Simulation summary

When Mg2HgZnTe4 (space group Pmm2, no. 25) is calculated with PET-OMAD-S (machine-learned potential), the lowest Γ-point phonon frequency excluding acoustic modes (imaginary reported as negative) is 19.17 cm-1.

We ran PET-MAD-S 1.6 (machine-learned potential) on Cs2SrSnCl6 (space group Fm-3m, no. 225) and found that its lowest Γ-point phonon frequency excluding acoustic modes (imaginary reported as negative) is -69.55 cm-1.

We ran r2SCAN on ZnGaAlSeTe3 (space group P1, no. 1) (with the lattice vectors of ZnInAlSeTe3) and found that its lowest Γ-point phonon frequency excluding acoustic modes (imaginary reported as negative) is 64.51 cm-1.

When Ca2Pd3Al (space group R-3m) is calculated with r2SCAN, the lowest Γ-point phonon frequency excluding acoustic modes (imaginary reported as negative) is 87.21 cm-1.

We ran HSE06 on Bi2S2Te (space group I4/mmm, no. 139) and found that its lowest Γ-point phonon frequency excluding acoustic modes (imaginary reported as negative) is -64.02 cm-1.

We ran PET-OMat-S (machine-learned potential) on YCu5Te (space group P4/mmm, no. 123) and found that its lowest Γ-point phonon frequency excluding acoustic modes (imaginary reported as negative) is -53.39 cm-1.

When Br (elemental bromine) (space group P21/c, no. 14) is calculated with HSE06+D3(BJ), the lowest Γ-point phonon frequency excluding acoustic modes (imaginary reported as negative) is 25.23 cm-1.

We ran PBEsol on MnGa (space group P213, no. 198) and found that its lowest Γ-point phonon frequency excluding acoustic modes (imaginary reported as negative) is 78.28 cm-1.